* BaSr4In5 in P4/mmm: r2SCAN meta-GGA logarithmic derivative of the magnetic moment with respect to volume 5.31, K 25.5 GPa
* AgIrO3 in P-1: r2SCAN meta-GGA average volume per atom 13 Å³/atom
* Mn2InGe in P4/mmm: DFT (PBEsol) enthalpy of formation 0.1 eV/atom
* BaLaScZrO6 in P21: r2SCAN meta-GGA mass density 6.00 g/cm3, E_hull (compound itself excluded from the hull) 23 meV per atom, atomisation energy per atom 6.96 eV/atom
* CoMn in Pm-3m: HSEsol average DOS within approximately ±0.2 eV of the Fermi level 0.859 states/eV per atom, electron spin polarization in an energy window around E_F -77.27 %, largest local magnetic moment (spin contribution) 3.732 μB
* ZnSnSb2(110) [I-42d]/AlSb(110) [F-43m] heterojunction: r2SCAN+rVV10 with dielectric-dependent hybrid r2SCAN band edges (remark: not checked against measurements) E_v(ZnSnSb2) - E_v(AlSb) 0.57 eV, E_c(ZnSnSb2) - E_c(AlSb) -0.78 eV
* HgCdTe2 in R3m: vdW-DF3-opt2 mass density 6.68 g/cm3, E_hull (compound itself excluded from the hull) 3 meV per atom, N(E_F) 0.00 per eV per atom
* Sr3P6O6N8 in P-3, S on N's site, site 6g at 0.03 0.33 0.39: r2SCAN with HSE06 band edges (remark: further charges may be stable) trap level E_t − E_v (+1/-1) 3.68 eV, trap depth E_c − E_t (+1/-1) 2.33 eV, trap level E_t − E_v (-1/-2) 4.01 eV, trap depth E_c − E_t (-1/-2) 2.00 eV, trap level E_t − E_v (-2/-3) 5.06 eV, trap depth E_c − E_t (-2/-3) 0.95 eV
* VW6O12 in R-3: Boltzmann equation in r2SCAN (remark: without scattering by spins) κ_L anisotropy (max/min) at room temperature from the r²SCAN phonon BTE 1.75, worst-direction phonon thermal conductivity k_ph at room temperature (Boltzmann transport, r2SCAN) 9.84 W/(m·K), direction-averaged lattice contribution to the thermal conductivity at room temperature from Boltzmann transport theory at the r2SCAN level 12.30 W/(m·K), mean phonon thermal conductivity κ_ph at room temperature and 50 nm grain size calculated with the r2SCAN functional 3.2 W/(m·K)
* Pt(110) [Fm-3m] grown on Pr2O3(110) [Ia-3]: r2SCAN+rVV10 shortest nearest-neighbor distance across the interface 2.04 Å, dipole potential step across the interface 2.96 eV
* PbTiAs2O8 in C2/m, +3% (010) biaxial strain: DFT (PBEsol) calculated E_g^dir 2.382 eV
* VNi6Pt2 in C2/m: r2SCAN meta-GGA single-crystal elastic constant C11 300 GPa, single-crystal elastic constant C12 190 GPa, single-crystal elastic constant C13 175 GPa, single-crystal elastic constant C22 314 GPa, single-crystal elastic constant C23 182 GPa, single-crystal elastic constant C33 333 GPa
* Rb3Ac(AsO4)2 in P-3m1: HSE06 hybrid DFT calculated bandgap energy 5.5 eV
* BaBi2O5 in Cmcm: r2SCAN meta-GGA Ba-5d N(E_F) per eV per Ba atom 0.007, Bi-6s N(E_F) per eV per Bi atom 0.054, Bi-6p N(E_F) per eV per Bi atom 0.011, O-2p N(E_F) per eV per O atom 0.057
* (010)-oriented ordered PbSn0.5Ge0.5Te2 surface in Cm: r2SCAN+rVV10 surface energy 0.4 J/m2
* KZn4Sb3O12 in R3, free carriers (electrons): HSE06 + spin-orbit coupling S (300 K, doping 1e+18 cm⁻³) -339 μV/K, S (300 K, doping 1e+19 cm⁻³) -156 μV/K, S (300 K, doping 1e+20 cm⁻³) -43 μV/K
* amorphous Al–Hf–O (25 at.% Al, 12.5 at.% Hf and 62.5 at.% O), As substitutional on Hf, mean of the individual site values: HSE06 hybrid DFT (remark: this method missed its lab check; a learned potential made the glass) vertical CTL (-1 → 0) vs. VBM 0.59 eV, vertical charge transition level below the CBM, charge -1 to 0 5.14 eV
* Mg4Pt2Ga3 in C2/m: r2SCAN meta-GGA single-crystal elastic constant C44 62.0 GPa, single-crystal elastic constant C55 26.9 GPa, single-crystal elastic constant C66 44.1 GPa, single-crystal elastic constant C15 -9.4 GPa, single-crystal elastic constant C25 -1.7 GPa, single-crystal elastic constant C35 -11.9 GPa
* Pb3Cr2(PO4)4 in P21/c: r2SCAN+U calculated lowest direct bandgap 3.42 eV, calculated fundamental gap including spin–orbit effects 3.34 eV
* Pd12PtCu3 in P4/mmm: r2SCAN meta-GGA Pd-4d N(E_F) per eV per Pd atom 1.24, Pt-5d N(E_F) per eV per Pt atom 1.69, Cu-3d N(E_F) per eV per Cu atom 0.20
* PdSe6Br2 in P-1: r2SCAN and r2SCAN+rVV10 highest LO frequency of the IR-active modes 274 cm^-1
* CsNaInBi in R3m: r2SCAN+D4 enthalpy of formation -0.3 eV/atom
* SrCuIn in C2/m: r2SCAN meta-GGA G-modulus 15.9 GPa, Young's modulus E 41.6 GPa, Poisson's coefficient ν 0.31, mass density 5.66 g/cm3, K 35.7 GPa, universal elastic anisotropy (A_U) 3.2
* YAlB4 in Cmmm: r2SCAN meta-GGA interband imaginary permittivity ε″ at 3 eV 10, interband imaginary permittivity ε″ at 5 eV 9.9
* BeP2 in P41212, at 600 K: r2SCAN meta-GGA upper cut-off frequency enclosing 50% of the integrated spectral thermal conductivity κ(ω) for 100 nm grains 122 cm^-1, upper cut-off frequency enclosing 90% of the integrated spectral thermal conductivity κ(ω) for 100 nm grains 193 cm^-1
* CsCaBiCl6 in P312: r2SCAN+rVV10 effective mass of electrons in the (001) plane 1.4 m_0, c-axis electron effective mass 1.2 m_0
* CaZrCu4Al2 in P-6m2: r2SCAN meta-GGA C_abs/V of a small sphere in water (400–700 nm) 15 μm²/μm³, C_abs/V of a small sphere in water (700–1350 nm) 7.8 μm²/μm³
* SrNiF5 in P212121: r2SCAN+U magnetisation μ_0M 0.13 T
* La2Cu3Ga5 in Ibam: r2SCAN meta-GGA unscreened free-carrier plasma energy ħω_p 4.38 eV, minimum Drude plasma frequency over polarization directions 4.20 eV, position of the lowest plasmon resonance 13.48 eV, localized surface plasmon resonance quality factor −ε_1/ε_2 at 633 nm 0.04, solar absorptance α_s (opaque) 40 %, visible light transmission (VLT) through a 10 nm film 26 %
* LaZnPO in P4/nmm, antisite P on the O sublattice, at the allowed chemical potentials that minimize its formation energy: r2SCAN with HSE06 band edges formation energy (charge +3, Fermi level at VBM) 1.61 eV, formation energy (charge +2, Fermi level at VBM) 2.50 eV, formation energy (charge +1, Fermi level at VBM) 2.92 eV, formation energy (charge 0, Fermi level at VBM) 4.21 eV, formation energy (charge -1, Fermi level at VBM) 4.89 eV
* zirconium oxide in P42/nmc, Al substitutional on Zr: r2SCAN with HSE06 band edges zero-phonon line (ZPL) for electron capture at q = 0 4.69 eV, reorganisation energy λ for electron capture by a centre of charge 0 1.79 eV, avg. phonon energy (e⁻ capture at q = 0) 51 meV, lower bound on the electron–phonon coupling strength (Huang–Rhys S) for electron capture at defect charge 0 35.2, classical energy barrier to non-radiative electron capture by the defect in charge state 0 1.18 eV, free-to-bound emission peak (radiative electron capture, initial q = 0) 2.90 eV
* Y5Ge2Bi in I4/mcm: r2SCAN meta-GGA total magnetic moment per atom 0.2 μB per atom